formula & space group & system & functional & remark & result \\
\hline
Ba$_{2}$AlPaO$_{6}$ & No. 225 & - & HSE & - & calculated minimum vertical gap between the valence and conduction bands 5.15 eV; calculated band gap in the presence of spin-orbit coupling 4.97 eV; calculated E$_{g}$^dir (with SOC) 5.00 eV \\
Mn$_{3}$Sc$_{2}$In$_{6}$Al$_{13}$O$_{36}$ & No. 8 & - & r²SCAN & - & E(lowest collinear) − E(noncollinear) 14.1 meV per magnetic atom; noncollinear stabilization energy with the crystal structure held fixed 11.2 meV per magnetic atom; E(lowest coplanar or collinear) − E(noncoplanar) 0.0 meV per magnetic atom; energy gain ΔE of the lowest spin order identified, collinear or noncollinear, vs. the candidate's own order 14.1 meV per magnetic atom; angle between the nearest non-collinear spins 126 °; m$_{net}$ per magnetic atom (spins free to rotate) 0.24 Bohr magnetons \\
Ca$_{2}$Zn$_{2}$GeSn & No. 187 & - & PET-OMat-S (machine-learned potential) & - & E$_{form}$ -0.49 eV per atom \\
NaH$_{6}$TeO$_{6}$F & No. 146 & evaluated at temperature T = 300 K & r²SCAN+rVV10 & - & grain-interior phonon thermal conductivity parallel to a at 100 nm grain size 1.8 W m-1 K-1; b-axis κ$_{ph}$ within one 100 nm crystallite 1.8 W m-1 K-1; c-axis lattice thermal conductivity of a single 100 nm grain 2.3 W m-1 K-1 \\
La$_{3}$Ir$_{3}$Zn$_{2}$ & No. 63 & - & r²SCAN & - & average La Bader charge 1.39 e; average Ir Bader charge -1.49 e; average Zn Bader charge 0.14 e \\
Ba2Cu2SbAs & P-6m2 & - & r²SCAN+rVV10 & - & modulus of elasticity in shear 33.4 GPa; Young's modulus 83.4 GPa; ν 0.25; D$_{calc}$ 6.19 g/cm3; bulk modulus −V(∂P/∂V) 54.7 GPa; universal anisotropy factor A$_{U}$ 0.09 \\
Mg4S2SeTe & Amm2 & - & HSE & without LO-TO splitting & highest optical phonon frequency at Γ 333 cm-1 \\
SrCr$_{2}$O$_{5}$ & No. 11 & - & GGA-PBEsol & - & D$_{calc}$ 4.471 g/cm3; ⟨d$_{NN}$⟩ 1.844 Å; length of lattice vector a 4.936 Å; length of lattice vector b 3.823 Å; c lattice constant 10.69 Å; angle β between the conventional lattice vectors a and c 90.03 ° \\